{"compound": "Pd2Al3 with Sb on 1 of 12 Al sites", "method": "r2SCAN meta-GGA", "remark": "it fails the test of stability", "relative volume of formation [%]": 0.04, "enthalpy of formation from the elements [eV/atom]": -0.7460, "decomposition energy (compound minus competing phases) [eV/atom]": 0.0594}
{"compound": "rocksalt scandium monosulphide (ScS)", "space_group": "Fm3̄m, cubic", "method": "r2SCAN meta-GGA", "mean linear thermal expansivity at room temperature [ppm/K]": 12.35, "Grüneisen γ(300 K)": 1.859, "heat capacity C_p at room temperature [J/(mol K)]": 46.48, "third-law entropy at 298.15 K [J/(mol K)]": 52.96}
{"compound": "BaAu₂Sn₂", "space_group": "I4/mmm, tetragonal", "method": "r2SCAN meta-GGA", "E_above_hull [meV atom⁻¹]": 46, "cohesive energy E_c [eV/atom]": 3.68, "DOS at E_F [per eV per atom]": 0.41, "band value of the electronic specific heat coefficient [mJ/(mol K²)]": 4.85, "D_calc [g/cm³]": 9.63, "SOC-corrected formation energy [eV/atom]": -0.604}
{"compound": "Ba₁₂Pd₆In", "space_group": "Im3̄, cubic", "method": "r2SCAN meta-GGA", "E_above_hull [meV atom⁻¹]": 31, "cohesive energy E_c [eV/atom]": 3.16, "DOS at E_F [per eV per atom]": 0.66, "band value of the electronic specific heat coefficient [mJ/(mol K²)]": 29.8, "D_calc [g/cm³]": 5.27}